Computed values

With r2SCAN, we obtain for tetragonal Hf2ZrRh3 (P4/mmm, #123) a calculated band gap including spin-orbit coupling of 0.00 eV. With r2SCAN, we obtain for orthorhombic La2Au5Al3 (Ibam, #72) a calculated band gap including spin-orbit coupling of 0.00 eV.